Simulation summary

Within SevenNet-0 (machine-learned potential), CaMoN2 (calcium molybdenum nitride) (space group P6_3/mmc) is found to have a heat of formation of -0.92 eV/atom.